First-principles data

crystal, space group, method, result
MoRh6Ge, P4/mmm, PET-MAD-S 1.6 (machine-learned potential), cell volume V 111.1 Å³; number of atoms in the cell 8
Cs5GdO4, Cmc2_1, DFT (r2SCAN), unit-cell volume (Z = 4) 1180 Å³; volume per atom 29.51 Å³
AgAu2Pb, Cmc2_1, TM, unit-cell volume (Z = 4) 318.4 Å³
WNi3In2, P4/mmm, DFT (r2SCAN), cell volume V 86.09 Å³; number of atoms in the cell 6; volume per atom 14.35 Å³
TlMoF4, C2, DFT (r2SCAN), cell volume (24 atoms) 429.1 Å³; volume per atom 17.88 Å³
W2Nb2Ge3Si5, P4mm, hybrid DFT (HSE06), volume of the unit cell 173.8 Å³; number of formula units Z 1; volume per atom 14.49 Å³
AlGa3O6, Cm, DFT (PBEsol), volume of the conventional unit cell 204.7 Å³; number of formula units Z 2
Hf2InC, R3m, r2SCAN+rVV10, "volume of the unit cell (hexagonal axes, 12 atoms) 209.0 Å³"
EuMg2F6, Fm-3m, DFT (r2SCAN), unit cell volume (36 atoms) 474.1 Å³
K4Ge(P2S6)2, C2/c, rVV10, unit-cell volume 2134 Å³; number of atoms in the cell 84
YInHfTe5, P21/m, r2SCAN+rVV10, cell volume (16 atoms) 543.7 Å³
RuTeSe, Pmn2_1, DFT (r2SCAN), unit cell volume (6 atoms) 124.4 Å³
AgAlSe2, Amm2, MACE-MPA-0 (machine-learned potential), cell volume V 812.5 Å³; number of atoms in the cell 32
C16H13BrN2O5Pd, P-1, r2SCAN+rVV10, conventional cell volume (76 atoms) 786.6 Å³; volume per atom 10.35 Å³
Ca12HgO13, I4/m, DFT (r2SCAN), cell volume V (Z = 2) 718.6 Å³; volume per atom 13.82 Å³
ThU2Sb2N3, P4/nmm, DFT (r2SCAN), unit-cell volume (Z = 2) 331.7 Å³
RbHgF4, C2/c, DFT (r2SCAN), unit cell volume 435.4 Å³; number of formula units Z 4
Li5URh6, Cmmm, DFT (r2SCAN), conventional cell volume 319.7 Å³; number of formula units Z 2
luberoite (Pt5Se4), -, PBE+D3, cell volume (18 atoms) 333.5 Å³; volume per atom 18.53 Å³
PdZrO3, P-1, DFT (r2SCAN), unit-cell volume 136.4 Å³; number of atoms in the cell 10; volume per atom 13.64 Å³
Mn12F23, Imm2, r2SCAN+U+rVV10, cell volume V (Z = 2) 926.1 Å³
SrZnSeO5, C2/c, DFT (r2SCAN), cell volume (32 atoms) 390.6 Å³
SrAgPO4, Cmcm, DFT (r2SCAN), volume of the unit cell (28 atoms) 394.5 Å³
Li2AcRhH8, P-3m1, DFT (r2SCAN), cell volume (Z = 1) 118.9 Å³
In2Ga2Al3As7, R3m, r2SCANh, "volume of the conventional unit cell (hexagonal axes, 42 atoms) 1017 Å³"
Pd6In2As, P-62m, DFT (r2SCAN), unit cell volume (Z = 1) 148.2 Å³
HfZrAuAg, P4mm, DFT (r2SCAN), conventional cell volume (4 atoms) 78.42 Å³; volume per atom 19.61 Å³
ScBiSe, P4/nmm, DFT (PBEsol), unit-cell volume (Z = 2) 145.2 Å³
NiCoSi2, P4/mmm, DFT (PBEsol), cell volume V (Z = 1) 42.65 Å³
Ca2MnIrO6, P21/c, DFT (r2SCAN), conventional cell volume (20 atoms) 218.4 Å³
Ni3ZnAlGe5, Immm, DFT (r2SCAN), volume of the unit cell (Z = 4) 590.0 Å³; volume per atom 14.75 Å³
Zn3Sn, I4/mmm, DFT (PBE), unit-cell volume 149.4 Å³; number of atoms in the cell 8